First-principles data

Within r²SCAN, intermetallic BaAgZn (0001) in P6₃/mmc is found to have a surface energy γ of 0.62 J m⁻². NiO in Fm-3m was studied in r²SCAN+U, where its magnetisation μ_0M equals 0.00 T and its energetic preference for ferromagnetism over the lowest-lying alternative ordering equals -110 meV per magnetic atom.